Calculated properties

Within r²SCAN, Mg3Al2 (space group Cmmm) is found to have an Al 3p PDOS per atom integrated over occupied states of 2.8 and a normalized first moment of the occupied Al 3p projected density of states about EF of -3.28 eV.
Within r²SCAN+rVV10, HI₃O₈ (space group P2₁/c) is found to have a m*_DOS (electrons) of 0.74 m_e, a conduction-band effective DOS at 300 K of 1.6e+19 cm⁻³, a ΔE to next CB of 0.64 eV, a hole mass of 2.7 m_e, a hole DOS effective mass of 3.7 m_e and a NV (300 K) of 1.8e+20 cm⁻³.
SrRhAl₂ (space group Cmcm) was studied in r²SCAN, where its C11 equals 146 GPa, its C12 equals 19.6 GPa, its C13 equals 55.5 GPa, its C22 equals 82.4 GPa, its C23 equals 31.2 GPa and its C33 equals 122 GPa.
Ag₂Au₂Al (space group Cmc2₁) was studied in r²SCAN, where its Ag 4d contribution to N(EF) in states per eV per Ag atom equals 0.050, its Au 5d contribution to N(EF) in states per eV per Au atom equals 0.076 and its Al 3p contribution to N(EF) in states per eV per Al atom equals 0.45.